Simulation summary

Compound & Space group & Functional & Result \\
\hline
FeCrZr & C2/m & r2SCAN & (ρλ)_max (worst transport axis) 17.2 ×10⁻¹⁶ Ω m²; degree of transport spin polarisation 28 % \\
Hf$_4$CP$_2$N & P$\bar{3}$m1 & r2SCAN & (ρλ)_max (worst transport axis) 34.2 ×10⁻¹⁶ Ω m² \\
InPtPd$_2$Ba$_8$ & P2/m & r2SCAN & (ρλ)_max (worst transport axis) 67.4 ×10⁻¹⁶ Ω m² \\
Al$_5$Zn$_2$Ag$_5$ & C2/m & r2SCAN & (ρλ)_max (worst transport axis) 17.6 ×10⁻¹⁶ Ω m² \\
AuIr$_2$Ca$_8$ & Cm & r2SCAN & (ρλ)_max (worst transport axis) 50.9 ×10⁻¹⁶ Ω m² \\
CuBiAg$_2$F$_8$ & P$\bar{1}$ & r2SCAN+U & (ρλ)_max (worst transport axis) 175 ×10⁻¹⁶ Ω m²; degree of transport spin polarisation 100 % \\
Ca3Y3Ni4 & Amm2 & r2SCAN & (ρλ)_max (worst transport axis) 28.9 ×10⁻¹⁶ Ω m² \\
AgAu4Zn15 & P4/mmm & r2SCAN & (ρλ)_max (worst transport axis) 10.9 ×10⁻¹⁶ Ω m² \\
Ni$_9$Ge$_2$S$_2$ & I$\bar{4}$m2 & r2SCAN & (ρλ)_max (worst transport axis) 52.2 ×10⁻¹⁶ Ω m² \\
InCo$_5$Ti$_4$ & P4/mmm & r2SCAN & (ρλ)_max (worst transport axis) 33.8 ×10⁻¹⁶ Ω m²; degree of transport spin polarisation 65 % \\
AgMg$_3$Ba$_2$Ge$_4$ & P$\bar{4}$m2 & r2SCAN & (ρλ)_max (worst transport axis) 51.8 ×10⁻¹⁶ Ω m² \\
SnPt$_2$ & Pnma & r2SCAN & (ρλ)_max (worst transport axis) 19.6 ×10⁻¹⁶ Ω m² \\
NiZrHfP & P2$_1$/m & r2SCAN & (ρλ)_max (worst transport axis) 35.6 ×10⁻¹⁶ Ω m² \\
In$_2$Zn$_4$La$_3$ & C2/m & r2SCAN & (ρλ)_max (worst transport axis) 33.1 ×10⁻¹⁶ Ω m²; degree of transport spin polarisation 13 % \\
Sc$_4$PN$_2$ & Cmcm & r2SCAN & (ρλ)_max (worst transport axis) 34.3 ×10⁻¹⁶ Ω m²; degree of transport spin polarisation 28 % \\
V$_2$ScBaO$_8$ & P$\bar{3}$m1 & r2SCAN & (ρλ)_max (worst transport axis) 93.8 ×10⁻¹⁶ Ω m²; degree of transport spin polarisation -100 % \\
In$_6$Pt$_4$La & I$\bar{4}$2m & r2SCAN & (ρλ)_max (worst transport axis) 58.8 ×10⁻¹⁶ Ω m² \\
IrMoHf$_2$ & P4/mmm & r2SCAN & (ρλ)_max (worst transport axis) 13.2 ×10⁻¹⁶ Ω m² \\
InTi & P4/mmm & r2SCAN & (ρλ)_max (worst transport axis) 32.8 ×10⁻¹⁶ Ω m² \\
Al$_3$RhY$_2$ & R$\bar{3}$m & r2SCAN & (ρλ)_max (worst transport axis) 17.2 ×10⁻¹⁶ Ω m² \\
InSbTe$_2$ & P2$_1$/m & r2SCAN+rVV10 & (ρλ)_max (worst transport axis) 362 ×10⁻¹⁶ Ω m² \\
Y$_2$Sb$_2$O & C2/m & r2SCAN+rVV10 & (ρλ)_max (worst transport axis) 308 ×10⁻¹⁶ Ω m² \\
Ir$_3$RhMn & Cm & r2SCAN & (ρλ)_max (worst transport axis) 23.8 ×10⁻¹⁶ Ω m² \\
BaY2Si6 & P6/mmm & r2SCAN & (ρλ)_max (worst transport axis) 20.5 ×10⁻¹⁶ Ω m² \\